First-principles data

Crystal; Space group; System; Method; Remark; Result
cubic Cr4SiS8; No. 216; -; DFT (r2SCAN); -; calculated band gap 1.05 eV
tetragonal Nb2Co2GaBi; No. 122; free holes; HSE06+SOC; -; "Seebeck coefficient at 900 K (doping 1e+18 per cm³) 737 μV/K; Seebeck coefficient at 900 K (doping 1e+19 per cm³) 600 μV/K; Seebeck coefficient at 900 K (doping 1e+20 per cm³) 405 μV/K; Seebeck coefficient at 900 K (doping 1e+21 per cm³) 226 μV/K"
tetragonal LaGa2Ge; No. 123; -; DFT (r2SCAN); -; volume 22.0 Å³/atom
rhombohedral Ba3MnUS6; No. 167; -; r²SCAN+rVV10 and HSE06; -; "strongest infrared line 173 cm-1; strongest infrared line's intensity 2011 km/mol; total infrared intensity 5148 km/mol; highest polar longitudinal frequency 302 cm-1"
CmSbBr6; C2; -; r²SCAN+rVV10; -; "energy above hull 36 meV/atom; cohesive energy 3.30 eV/atom; density 5.05 g/cm³; net moment 7 μB per formula unit; formation energy with spin-orbit coupling -1.307 eV/atom"
tetragonal BaGeP2; No. 122; temperature: 300 K; r²SCAN+rVV10; -; "lattice thermal conductivity 1.6 W/(m K); isotopically pure lattice thermal conductivity 1.7 W/(m K); lattice thermal conductivity in 100 nm grains 1.2 W/(m K); lattice thermal diffusivity 1.1 mm²/s; isochoric heat capacity 1.48 MJ/(m³ K); heat capacity weighted anharmonic linewidth percent of frequency 2.7"
trigonal KPa(AsO4)2; No. 164; -; hybrid DFT (HSE06); -; calculated band gap 4.49 eV
tetragonal Ti4TaZn3; No. 123; -; DFT (r2SCAN); -; "mean Bader basin volume (Ti) 12.2 Å³; mean Bader basin volume (Ta) 22.8 Å³; mean Bader basin volume (Zn) 19.0 Å³"
tetragonal MnRh2Al3; No. 123; +3% equibiaxial strain in (110); DFT (PBEsol); -; "density of states within about 0.2 eV of the Fermi level 0.436 states/eV per atom; spin polarisation near the Fermi level -19.34 %; largest spin moment on one atom 2.027 μB; energy relative to the unstrained cell 21.35 meV/atom; mean in-plane stress, positive in tension 8.110 GPa"
tetragonal AgInTe2; No. 122; missing In atom; hybrid DFT (HSE06); further charges may be stable; "transition level above valence band (-1/-3) 0.79 eV; transition level below conduction band (-1/-3) 0.20 eV"
orthorhombic Ti2RhPt5; No. 55; -; DFT (r2SCAN); -; "field gradient Vzz (Ti) 0.08 ×10²¹ V/m²; field gradient's asymmetry (Ti) 0.24; quadrupole coupling size (Ti) 0.487 MHz; highest NQR line (Ti) 0.104 MHz; field gradient Vzz (Rh) -3.47 ×10²¹ V/m²"
monoclinic Na2GeS3; No. 14; -; DFT (r2SCAN); -; "rms displacement at 298 K (Na, a) 0.176 Å; rms displacement at 298 K (Na, b) 0.170 Å; rms displacement at 298 K (Na, c) 0.168 Å; rms displacement at 298 K (Ge, a) 0.114 Å; rms displacement at 298 K (Ge, b) 0.112 Å; rms displacement at 298 K (Ge, c) 0.109 Å"